DFT results

palmierite-type barium orthovanadate, at a pressure of 12 GPa by HSE06+BSE => binding energy of the lowest direct exciton 1.754 eV, energy of the lowest bright exciton 4.047 eV, refractive index at 589 nm with excitons 2.061
La2SrSnO6 (R-3) by HSE06+BSE (remark: doubtful) => binding energy of the lowest direct exciton 0.837 eV, energy of the lowest bright exciton 5.089 eV, refractive index at 589 nm with excitons 2.046
TlPF6 (thallous hexafluorophosphate) (R-3m), +0.8% isotropic strain within the (0001) plane by HSE06+BSE => binding energy of the lowest direct exciton 1.510 eV, energy of the lowest bright exciton 6.103 eV, refractive index at 589 nm with excitons 1.647
BaCdW2O8 (I-4m2) by HSE06+BSE => binding energy of the lowest direct exciton 0.948 eV, energy of the lowest bright exciton 3.810 eV, refractive index at 589 nm with excitons 1.942